Formula, Symmetry, Case, Functional, Result
ZnGa₂Te₂S₂, "P1, No. 1", -, r²SCAN and r²SCAN+rVV10, highest polar longitudinal optical phonon frequency 362 cm⁻¹
BaMnB₂O₅, "P2₁/c, No. 14", -, r²SCAN+U, energy above the ground-state hull 0.0 meV atom⁻¹; D_calc 4.17 g/cm^3
LaPdGa₂, "Cmmm, No. 65", -, DFT (r2SCAN), magnitude of C_Q(Pd) 92.0 MHz; highest Pd NQR frequency 27.5 MHz
ZrNiH₃, "Cmcm, No. 63", -, DFT (r2SCAN), Bader partial charge averaged over Zr sites 1.84 e; Bader partial charge averaged over Ni sites -0.29 e; Bader partial charge averaged over H sites -0.52 e
PtSi(100)/PrNbO₄(010) interface, -, -, r²SCAN+rVV10, d_min (film–substrate) 1.71 Å; potential step due to the interface dipole 1.55 eV
Sc₂Ir₃In, "P3̄m1, No. 164", -, DFT (r2SCAN), electric field gradient (EFG) V_zz at indium nuclei 0.74 ×10²¹ V/m²; (V_xx − V_yy)/V_zz at the In site 0.00; magnitude of C_Q(In) 13.7 MHz; highest In NQR frequency 2.29 MHz
RbPt₂S₃, "R3̄m, No. 166", H at an interstitial site, r²SCAN with HSE06 band edges, ε(+/0) − E_v 1.13 eV; E_c − ε(+/0) 1.04 eV; ε(0/-) − E_v 1.69 eV; E_c − ε(0/-) 0.48 eV
HgCdS₂, "P4̄m2, No. 115", -, r²SCAN+rVV10, Hg 5d electron count per atom (filled states) 10; VBM-referenced center of mass of the occupied Hg 5d partial DOS -6.25 eV; Cd 4d electron count per atom (filled states) 10; VBM-referenced center of mass of the occupied Cd 4d partial DOS -7.85 eV; S 3p electron count per atom (filled states) 5.1; VBM-referenced center of mass of the occupied S 3p partial DOS -2.38 eV
HfPd, Pm-3m, -, DFT (r2SCAN), pressure shift rate of the highest-frequency vibrational mode 2.5 cm-1/GPa; −∂ln ν/∂ln V for the topmost phonon mode 3.20; γ_min for phonon modes with ω ≥ 50 cm-1 3.2; bulk modulus 162 GPa
AgInTe₂, "I4̄2d, No. 122", F replacing Te, r²SCAN+rVV10 with HSE06 band edges, ε(+/-) − E_v 0.68 eV; E_c − ε(+/-) 0.31 eV
BP(110)/BaZnOS(110) interface, -, -, r²SCAN+rVV10, work of interfacial separation 1.78 J m⁻²; d_min (film–substrate) 1.50 Å; potential step due to the interface dipole 1.91 eV
Ca₂MoO₄, "Cmce, No. 64", at 8 GPa, DFT (PBEsol), extinction coefficient at 589 nm 0.141; n(193 nm) 2.024; extinction coefficient at 193 nm 0.648
CaCo₄Si₆, "I4̄2m, No. 121", -, DFT (r2SCAN), absorptive part ε_2 of the interband dielectric function averaged from 800 to 2500 nm 11
Hg2SSe, I41/amd, at 2 GPa, DFT (r2SCAN), lowest optical phonon frequency at Γ (imaginary shown as negative) 40.50 cm⁻¹
Sr₃WN₄, "Pmn2₁, No. 31", N self-interstitial, hybrid DFT (HSE06), ε(+/0) − E_v 0.72 eV; E_c − ε(+/0) 2.41 eV; ε(0/-) − E_v 1.94 eV; E_c − ε(0/-) 1.19 eV
Al₂O₃, "C2/m, No. 12", valence-band holes, HSE06 + spin-orbit coupling, thermopower at 600 K for a doping level of 1e+18 cm⁻³ 776 μV K⁻¹; thermopower at 600 K for a doping level of 1e+19 cm⁻³ 578 μV K⁻¹; thermopower at 600 K for a doping level of 1e+20 cm⁻³ 379 μV K⁻¹; thermopower at 600 K for a doping level of 1e+21 cm⁻³ 173 μV K⁻¹